Simulation summary

DFT-HSE06 gives the point defect Mo$_{Ge}$ in amorphous germanium-oxygen (33.3 at.% Ge and 66.7 at.% O) (average over sites) (remark: this method missed its lab check; a learned potential made the glass) a +2 → +1 charge transition level above the valence band top, atoms fixed in the relaxed structure of charge state +2 of 3.23 eV, a vertical charge transition level below the CBM, charge +2 to +1 of 2.00 eV, a +1 → +2 charge transition level above the valence band top, atoms fixed in the relaxed structure of charge state +1 of 0.75 eV, a vertical charge transition level below the CBM, charge +1 to +2 of 4.48 eV, a +1 → 0 charge transition level above the valence band top, atoms fixed in the relaxed structure of charge state +1 of 4.82 eV and a vertical charge transition level below the CBM, charge +1 to 0 of 0.40 eV. DFT-HSE06 predicts that the point defect C$_{O}$ in amorphous aluminum-silicon-oxygen (25 at.% Al, 12.5 at.% Si and 62.5 at.% O) (average over sites) (remark: this method missed its lab check; a learned potential made the glass; HSE06 spreads holes too much in silica) has a +2 → +1 charge transition level above the valence band top, atoms fixed in the relaxed structure of charge state +2 of 4.47 eV, a vertical charge transition level below the CBM, charge +2 to +1 of 1.22 eV, a +1 → 0 charge transition level above the valence band top, atoms fixed in the relaxed structure of charge state +1 of 4.90 eV, a vertical charge transition level below the CBM, charge +1 to 0 of 0.83 eV, a 0 → +1 charge transition level above the valence band top, atoms fixed in the relaxed structure of charge state 0 of 0.08 eV and a vertical charge transition level below the CBM, charge 0 to +1 of 5.63 eV.